Simulation summary

crystal & symmetry & theory & result \\
\hline
Fe3B5 & P21/m & r²SCAN & unit cell volume 122.4 Å³; number of atoms in the cell 16 \\
CaAuBi & F-43m & PET-OMAD-S (machine-learned potential) & cell volume (Z = 4) 320.1 Å³ \\
Ca2Au3Sb & Pmm2 & r²SCAN & cell volume 139.6 Å³; number of formula units Z 1 \\
CsCl-type VRu & - & HSE & unit cell volume 26.18 Å³; number of atoms in the cell 2; volume per atom 13.09 Å³ \\
CdPb3SSeTe2 & Cm & PET-MAD-S 1.6 (machine-learned potential) & unit cell volume (16 atoms) 512.8 Å³ \\
VAgAl & P4/nmm & r²SCAN & cell volume V (Z = 2) 90.84 Å³ \\
Eu2Rh2Al8SiGe3 & I4mm & MACE-MPA-0 (machine-learned potential) & unit cell volume 596.6 Å³; number of formula units Z 2; volume per atom 18.64 Å³ \\
TaV2N3 & I4/mmm & r²SCAN & cell volume (Z = 2) 114.3 Å³ \\